Calculated properties

EAM (force field) run on ordered W0.8Mo0.2 (space group Fmmm), uniaxial strain ∥ [010]: +1.6% finished: volume = 16.0 Å³/atom
hybrid DFT (HSE06) run on Y2ScO3N (space group R3m) finished: theoretical least direct gap = 3.88 eV
r2SCAN+U run on Li4FeRuO6 (space group C2) finished: bulk modulus = 108 GPa
DFT (r2SCAN) run on Ba2GdRuO6 (space group Fm-3m), 99Ru Mössbauer spectroscopy finished: isomer shift against Ru metal (Ru) = 0.09 mm/s, quadrupole coupling (Ru) = 0.03 mm/s, field gradient Vzz (Ru) = 0.40 ×10²¹ V/m², field gradient's asymmetry (Ru) = 0.03
r2SCAN shifted to the HSE06 gap run on Pb2BrF3 (space group C2/m) finished: onset of direct absorption at 1 per μm = 4.69 eV, theoretical onset above band gap = 0.09 eV, onset of direct absorption at 10 per μm = 5.10 eV, direct absorption at 589 nm = 0.00 per μm, efficiency of an ideal solar cell 0.5 μm thick by direct absorption = 0.0 %
DFT (r2SCAN) run on Ti2WIn (space group P4/mmm) finished: electrons per atom (filled shells, In 5p) = 2.5, band centre from the Fermi level (filled shells, In 5p) = -2.77 eV
DFT (r2SCAN) run on MgCoGe2 (space group Cmcm) finished: mean Bader charge (Mg) = 1.61 e, mean Bader charge (Co) = -0.77 e, mean Bader charge (Ge) = -0.42 e
DFT (r2SCAN) run on W2Mo3Si3 (space group I4/m) finished: volume = 14.2 Å³/atom
hybrid DFT (HSE06) run on Li2PO3F (space group Pnma) finished: theoretical least direct gap = 7.21 eV, density = 2.41 g/cm³
DFT (r2SCAN) run on NaN3 (space group R-3m) (remark: has imaginary modes) finished: most imaginary phonon frequency = -38 cm-1, highest phonon frequency = 2274 cm-1, highest longitudinal phonon frequency at gamma = 2274 cm-1
r2SCAN+U with spin–orbit coupling run on BaNiO2 (space group Cmcm), n-type carriers finished: Seebeck coefficient at 600 K (doping 1e+18 per cm³) = -778 μV/K, Seebeck coefficient at 600 K (doping 1e+19 per cm³) = -580 μV/K, Seebeck coefficient at 600 K (doping 1e+20 per cm³) = -385 μV/K, Seebeck coefficient at 600 K (doping 1e+21 per cm³) = -204 μV/K
hybrid DFT (HSE06) run on Sr2CuPdO4 (space group P4/mmm) finished: sizes of the largest moments within atomic spheres (Cu) = 0.68 μB
hybrid DFT (HSE06) run on Mn2C (space group P6_3/mmc), lattice fixed to that of Mn2N finished: elastic constant C33 = 895.5 GPa, elastic constant C44 = 253.1 GPa, Poisson's ratio (Hill average) = 0.225, longitudinal speed of sound in a polycrystal = 9.280 km/s, transverse speed of sound in a polycrystal = 5.528 km/s, elastic Debye temperature = 893.2 K
N12-SX run on YNaSTe (space group R3m), lattice fixed to that of YInSTe finished: theoretical smallest direct gap = 2.153 eV
r2SCAN+rVV10 with HSE06 band edges run on trigonal SiO2(10-10) grown on Sr2B2O5(101) finished: valence offset (film less substrate) = -1.26 eV, conduction offset (film less substrate) = 0.436 eV
DFT-LDA run on SrGaAlS4 (space group P4/nbm) (remark: doubtful: it includes the strain energy of another functional's geometry) finished: formation energy = -1.42 eV/atom